- Gd5Ru2O12 (C2/m): r2SCAN conventional cell volume (38 atoms) 516.8 Å³
- Tl2SiF6 (Fm-3m, no. 225): r2SCAN cell volume V 601.6 Å³, number of atoms in the cell 36
- TiO (I4/mmm, no. 139): r2SCAN+U cell volume V 42.44 Å³, number of atoms in the cell 4
- Ca2BrCl7 (P1, no. 1): optB88-vdW volume of the unit cell 264.4 Å³, number of formula units Z 1
- Cr2Rh3Pt4 (C2/m): PET-OMat-S (machine-learned potential) (remark: not the ground state) volume of the conventional unit cell 259.6 Å³, number of atoms in the cell 18, volume per atom 14.42 Å³
- Li4CdN2 (C2/m, no. 12): MACE-MPA-0 (machine-learned potential) unit cell volume (Z = 2) 159.4 Å³, volume per atom 11.38 Å³
- Li4NH (I4_1/a, no. 88): PBEsol volume of the unit cell 227.1 Å³, number of formula units Z 4
- RaYPt2 (Pmmn): r2SCAN volume of the unit cell (8 atoms) 220.1 Å³, volume per atom 27.51 Å³
- Ti4RuAu (P4/mmm, no. 123): r2SCAN unit cell volume 96.71 Å³, number of atoms in the cell 6
- C14H14BrNO (P-1, no. 2): r2SCAN+rVV10 unit cell volume 594.6 Å³, number of atoms in the cell 62
- AgSb2Se3Cl (P-1, no. 2): r2SCAN+rVV10 cell volume V 692.2 Å³, number of atoms in the cell 28
- MnFe5Al3 (Fmm2): PET-OMat-S (machine-learned potential) volume of the unit cell 412.3 Å³, number of formula units Z 4, volume per atom 11.45 Å³
- Hf6PtBi (Pm-3): r2SCAN conventional cell volume (8 atoms) 166.6 Å³, volume per atom 20.82 Å³
- TiNb2O5 (P1, no. 1): r2SCAN+U unit cell volume 380.8 Å³, number of atoms in the cell 32
- Si3CGe2 (P3m1, no. 156): SevenNet-0 (machine-learned potential) unit cell volume (6 atoms) 103.2 Å³
- La3B2N5 (P2_1/c, no. 14): r2SCAN unit-cell volume 1097 Å³, number of formula units Z 8, volume per atom 13.71 Å³